Calculated properties

PuSi2 (space group I41/amd) by r²SCAN (remark: not the ground state; doubtful: the cell isn't fully relaxed) → unit cell volume (Z = 4) 225.4 Å³
HfZrN2 (space group P-6m2) by LDA → unit cell volume 45.65 Å³, number of atoms in the cell 4, volume per atom 11.41 Å³
WRe3N (space group P63mc, No. 186) by r²SCAN → unit cell volume (10 atoms) 129.4 Å³
Li3La3P4 (space group R-3m, No. 166) by r²SCAN+rVV10 → unit cell volume (hexagonal axes, Z = 3) 652.2 Å³, volume per atom 21.74 Å³
L12-ordered Fe3Pt by SevenNet-0 (machine-learned potential) → unit cell volume (Z = 1) 52.31 Å³
PrFeB4 (space group Pbam) by r²SCAN → unit cell volume (Z = 4) 253.4 Å³, volume per atom 10.56 Å³
silver aluminum telluride (space group Fdd2, No. 43) by PET-OMat-S (machine-learned potential) → unit cell volume (Z = 8) 1007 Å³, volume per atom 31.47 Å³
WNbCSi (space group Pmm2, No. 25) by MS0 → unit cell volume (4 atoms) 53.93 Å³